[DFT-HSE06] trigonal Cl2HK3 (P-3m1), +1.5% uniaxial strain along [11-20]: calculated bandgap = 4.64 eV
[DFT-r2SCAN] tetragonal Al2Pd5ScY2 (P4/mbm): imaginary part of the interband dielectric function at 3 eV = 7.2, imaginary part of the interband dielectric function at 5 eV = 8.0